Calculated properties

| Formula | Space group | Case | Method | Sommerfeld parameter γ [mJ/(mol K²)] |
|---|---|---|---|---|
| hexagonal Co₃PtNi₃(0001) surface | P6₃/m, hexagonal | 4.1 Å thick film | PBEsol+DMFT | 266.91 |